crystal	symmetry	theory	result
Pd4Pt4Zn	I4/mmm, no. 139	r²SCAN	mean Bader charge (Pd) 0.03 e; mean Bader charge (Pt) -0.22 e; mean Bader charge (Zn) 0.76 e
C5H9NO5Rh	P-1, no. 2	r2SCAN+rVV10	mean Bader charge (N) -1.31 e; mean Bader charge (H) 0.08 e; mean Bader charge (Rh) 1.09 e; mean Bader charge (C) 1.09 e; mean Bader charge (O) -1.19 e